Simulation summary

When LuOs2Si2 (I4/mmm) is calculated with PET-OMAD-S (machine-learned potential), the coefficient of linear expansion at 300 K averaged over the three principal axes is 8.033 ppm/K, the macroscopic Grüneisen parameter at 300 K is 1.820, the Cp (300 K) is 112.40 J/(mol K) and the entropy at 298.15 K is 158.20 J/(mol K).